We ran r2SCAN on Cd3Zn2S4Te (#44) and found that its volume of the unit cell is 487.7 Å³ and its number of formula units Z is 2.
We ran r2SCAN on Cs2KInCl4 (#8) and found that its volume of the unit cell is 608.0 Å³, its number of atoms in the cell is 16 and its volume per atom is 38.00 Å³.
We ran r2SCAN+rVV10 on Na2VO2N (C2221) and found that its volume of the unit cell (Z = 4) is 336.0 Å³ and its volume per atom is 14.00 Å³.
When Ba2Na2SeSF2 (#74) is calculated with r2SCAN, the volume of the unit cell is 747.1 Å³ and the number of formula units Z is 4.
We ran PBE+U on Ni4VGeO8 (#44) and found that its volume of the unit cell (28 atoms) is 291.5 Å³.
When SrAgSn3 (#107) is calculated with r2SCAN, the volume of the unit cell (Z = 2) is 281.2 Å³ and the volume per atom is 28.12 Å³.
We ran PET-OMat-S (machine-learned potential) on Rh2Pd3 (I4/mmm) and found that its volume of the unit cell is 147.8 Å³, its number of formula units Z is 2 and its volume per atom is 14.78 Å³.
We ran SevenNet-l3i5 (machine-learned potential) on CuCr2Se4 (Fd-3m) and found that its volume of the unit cell is 1126 Å³ and its number of atoms in the cell is 56.
When Tl3BiTe4 (I4/mmm) is calculated with r2SCAN+SOC, the volume of the unit cell is 536.0 Å³ and the number of formula units Z is 2.
We ran PET-OMat-S (machine-learned potential) on La6P2SbAs3 (#8) and found that its volume of the unit cell is 716.6 Å³ and its number of formula units Z is 2.
When CaLaCu (Cmcm) is calculated with PBEsol, the volume of the unit cell (Z = 4) is 350.4 Å³.
When MgNbRuIr (#216) is calculated with LDA, the volume of the unit cell is 237.5 Å³ and the number of formula units Z is 4.
When K2Na2SiO4 (#2) is calculated with r2SCAN, the volume of the unit cell is 271.3 Å³ and the number of atoms in the cell is 18.
When Rb3NaV2O7 (#12) is calculated with r2SCAN, the volume of the unit cell is 454.2 Å³ and the number of atoms in the cell is 26.
When Na2SrHgSb2 (#26) is calculated with r2SCAN+rVV10, the volume of the unit cell is 347.3 Å³ and the number of formula units Z is 2.
When ZnS (R3m) is calculated with Stillinger-Weber (force field), the volume of the unit cell (hexagonal axes, Z = 12) is 474.0 Å³.